{"formula": "CeRhAsO", "sg": "P4/nmm", "xc": "HSE06", "calculated band gap [eV]": 0.00}